First-principles data

According to r2SCAN, the (201) facet of Sc4Sb3Se (Cmmm) has an Ead (intact NH3, r2SCAN) of -1.05 eV.